When Mg$_{3}$Bi$_{4}$Sb$_{2}$ (space group P-1, no. 2) is calculated with r²SCAN+rVV10, the volume of the conventional unit cell (18 atoms) is 529.0 Å³.
When Ni3PtN (space group Pm-3m) is calculated with optB88-vdW, the volume of the conventional unit cell is 54.97 Å³, the number of atoms in the cell is 5 and the volume per atom is 10.99 Å³.
We ran HSE on V$_{4}$SiC$_{2}$S (space group P-6m2, no. 187) and found that its volume of the conventional unit cell is 87.35 Å³ and its number of atoms in the cell is 8.
We ran r²SCAN on La3Cu2Zn4 (space group C2/m) and found that its volume of the conventional unit cell (18 atoms) is 392.9 Å³.
We ran MACE-MPA-0+D3(BJ) (machine-learned potential) on silica (space group P6$_{3}$22, no. 182) and found that its volume of the conventional unit cell (12 atoms) is 188.6 Å³ and its volume per atom is 15.72 Å³.
When AgAl$_{3}$As$_{2}$Te$_{2}$ (space group P-4m2, no. 115) is calculated with r²SCAN+rVV10, the volume of the conventional unit cell is 210.2 Å³ and the number of atoms in the cell is 8.
We ran GGA-PBEsol on Te$_{2}$Ta$_{2}$S$_{9}$ (space group Fdd2, no. 43) and found that its volume of the conventional unit cell (Z = 8) is 2454 Å³.
When MoCo2 (space group Fd-3m) is calculated with GGA-PBEsol, the volume of the conventional unit cell (Z = 8) is 278.9 Å³.